formula, symmetry, method, remark, total magnetic moment per formula unit [μB]
Co3NiCu2, "P4mm, no. 99", r2SCAN, another spin order may be lower, 6.20
Ba6BiSc(BO3)6, "R-3, no. 148", r2SCAN+rVV10, -, 0.00